Simulation summary

Na2BaH4 (#63) was studied in r²SCAN+rVV10, where its V/N equals 16.4 Å^3/atom.